First-principles data

According to PBEsol, BaO6PbSn2 (space group P4/mmm) has a unit-cell volume of 138.4 Å³ and a number of atoms in the cell of 10.
At the CHGNet 0.3.0 (machine-learned potential) level, HfO8Si2Zr (space group C222) shows a unit-cell volume (24 atoms) of 278.5 Å³ and a volume per atom of 11.60 Å³.
According to r2SCAN, S6ScTi3 (space group R-3) has a unit-cell volume (hexagonal axes, 30 atoms) of 561.3 Å³.
According to PBE, ClI3Pb2 (space group R3) has a unit-cell volume (hexagonal axes, 54 atoms) of 3438 Å³.